DFT results

Mo2C [P-3m1]
functional: r²SCAN
unit cell volume (3 atoms): 37.47 Å³

Cs2SnI6 (cesium hexaiodostannate) [No. 225]
functional: DFT-LDA
unit cell volume: 1465 Å³
number of atoms in the cell: 36

VNb2 [No. 164]
functional: r²SCAN
unit cell volume (3 atoms): 49.48 Å³

K3Ag3Bi2 [No. 187]
functional: GGA-PBEsol
unit cell volume: 242.9 Å³
number of atoms in the cell: 8